{"compound": "Sm2Rh6BC", "space_group": "Fm-3m, No. 225", "method": "DFT (r2SCAN)", "remark": "doubtful: the cell isn't fully relaxed; another spin order may be lower", "net moment [μB per formula unit]": 9.54}
{"compound": "Mg5Ta4O15", "space_group": "P-3c1, No. 165", "method": "DFT (r2SCAN)", "net moment [μB per formula unit]": 0.00}
{"compound": "ZrOS (zirconium oxide sulfide)", "space_group": "P213, No. 198", "method": "r²SCAN+rVV10", "net moment [μB per formula unit]": 0.00}
{"compound": "NaPtB", "space_group": "Pbam, No. 55", "method": "DFT-PBEsol", "net moment [μB per formula unit]": 0.00}
{"compound": "Mn6InGaC2", "space_group": "Fm-3m, No. 225", "method": "DFT-PBEsol", "remark": "another spin order may be lower", "net moment [μB per formula unit]": 8.07}
{"compound": "ReAg2Cl6", "space_group": "R-3, No. 148", "method": "MS2", "remark": "other calculations of this phase find no net moment", "net moment [μB per formula unit]": 3.00}
{"compound": "RuAg6Pd2", "space_group": "Immm, No. 71", "method": "DFT-PBEsol", "remark": "doubtful; another spin order may be lower", "net moment [μB per formula unit]": 1.86}
{"compound": "trigonal V6C5", "method": "DFT-PBEsol", "net moment [μB per formula unit]": 0.00}
{"compound": "hexagonal lithium zinc antimonide", "method": "r²SCAN+rVV10", "net moment [μB per formula unit]": 0.00}
{"compound": "Th2NiC2", "space_group": "I4/mmm, No. 139", "method": "r²SCAN+rVV10", "net moment [μB per formula unit]": 0.00}
{"compound": "Li5Ag5Cu2Se6", "space_group": "C2", "method": "DFT (r2SCAN)", "net moment [μB per formula unit]": 0.00}
{"compound": "NaFeO2 (sodium ferrite)", "space_group": "R-3m, No. 166", "method": "DFT (r2SCAN)", "remark": "other calculations of this phase find no net moment", "net moment [μB per formula unit]": 5.00}
{"compound": "Pb2FeNbO6", "space_group": "Fm-3m, No. 225", "method": "DFT-PBEsol", "remark": "not the ground state; doubtful: two programs disagree under PBEsol", "net moment [μB per formula unit]": 4.87}
{"compound": "MoCo3", "space_group": "P4/mmm, No. 123", "method": "DFT (LDA)", "remark": "another spin order may be lower", "net moment [μB per formula unit]": 3.21}
{"compound": "SrMnSn", "space_group": "P4/nmm, No. 129", "method": "DFT-PBEsol", "remark": "not the ground state", "net moment [μB per formula unit]": 3.90}
{"compound": "KTaCl6 (potassium hexachlorotantalate(V))", "space_group": "I-4, No. 82", "method": "r²SCAN+rVV10", "net moment [μB per formula unit]": 0.00}
{"compound": "TaIrSn", "space_group": "F-43m", "method": "DFT (r2SCAN)", "net moment [μB per formula unit]": 0.00}
{"compound": "TeO2 (tellurium(IV) oxide)", "space_group": "Pnma, No. 62", "method": "DFT (r2SCAN)", "net moment [μB per formula unit]": 0.00}
{"compound": "(NO2)8Mo(AsF6)7F6", "space_group": "P-1", "method": "r²SCAN+rVV10", "remark": "the magnetic order is undecided", "net moment [μB per formula unit]": 1.00}
{"compound": "monoclinic dysprosium sesquioxide", "method": "DFT (r2SCAN)", "remark": "4f moments left out", "net moment [μB per formula unit]": 0.00}
{"compound": "KRbMn2O3", "space_group": "R-3m, No. 166", "method": "vdW-DF-C09", "remark": "not the ground state", "net moment [μB per formula unit]": 7.79}
{"compound": "Sr5MnBi3O", "space_group": "P4/nmm, No. 129", "method": "DFT (r2SCAN)", "net moment [μB per formula unit]": 0.00}
{"compound": "Zn2WO4", "space_group": "C2/c, No. 15", "method": "r²SCAN+U", "net moment [μB per formula unit]": 0.00}
{"compound": "Mn4Co3Pt", "space_group": "P4/mmm, No. 123", "method": "DFT (LDA)", "remark": "another spin order may be lower", "net moment [μB per formula unit]": 16.31}
{"compound": "C5H2N3Cl", "space_group": "Pmm2", "method": "r²SCAN+D4", "net moment [μB per formula unit]": 0.00}
{"compound": "Pd3Co7", "space_group": "C2/m, No. 12", "method": "hybrid DFT (HSE06)", "remark": "another spin order may be lower", "net moment [μB per formula unit]": 15.12}
{"compound": "La2Lu2IrAu3", "space_group": "Pm, No. 6", "method": "DFT (r2SCAN)", "net moment [μB per formula unit]": 0.00}
{"compound": "MnSi2 (manganese disilicide)", "space_group": "P4/mmm, No. 123", "method": "DFT (r2SCAN)", "net moment [μB per formula unit]": 0.00}
{"compound": "quadruple perovskite YV4Cu3O12", "method": "mTASK", "net moment [μB per formula unit]": 2.0}
{"compound": "beta-sodium metagallate", "method": "DFT (r2SCAN)", "net moment [μB per formula unit]": 0.00}
{"compound": "BaBr2", "space_group": "R3m", "method": "DFT (r2SCAN)", "net moment [μB per formula unit]": 0.00}
{"compound": "B19 TiPd", "method": "rVV10", "net moment [μB per formula unit]": 0.00}